First-principles data

r2SCAN run on Li7AlTa2O10 (P-1) finished: unit cell volume = 180.4 Å³, number of formula units Z = 1